Simulation summary

r²SCAN+rVV10 gives a Nb₂C(100) [Pnma]/Ag(100) [Fm3̄m] junction a work of separation (WoS) of 2.41 J m-2, a shortest interatomic distance across the interface of 2.53 Å and a ΔΦ (Nb₂C relative to Ag) of -0.687 eV.